At the B3LYP level, Ti2Ga in P63/mmc shows a volume of the unit cell of 99.36 Å³, a number of atoms in the cell of 6 and a volume per atom of 16.56 Å³.
At the AM05 level, intermetallic HfPt2Ag in I4/mmm shows a volume of the unit cell (8 atoms) of 128.8 Å³.
At the HSE06 level, intermetallic Sc4RhCo2Hg in R-3m (remark: doubtful) shows a volume of the unit cell (hexagonal axes, Z = 3) of 432.9 Å³.
According to PET-OMat-S+D3(BJ) (machine-learned potential), BiSeBr (bismuth selenobromide) in Pnma has a volume of the unit cell of 351.0 Å³, a number of formula units Z of 4 and a volume per atom of 29.25 Å³.
According to HSE06, calcium magnesium copper phosphide (Ca3Mg2Cu2P4) in P-3m1 has a volume of the unit cell (11 atoms) of 218.1 Å³ and a volume per atom of 19.83 Å³.
According to r2SCAN+U, promethium nickel oxide (PmNiO3) in Pnma has a volume of the unit cell (Z = 4) of 221.0 Å³.
According to r²SCAN, NaHfI5 in C2/m has a volume of the unit cell (Z = 4) of 1186 Å³.
According to r²SCAN, AgCl (silver chloride) in P6_3/mmc has a volume of the unit cell of 84.47 Å³, a number of atoms in the cell of 4 and a volume per atom of 21.12 Å³.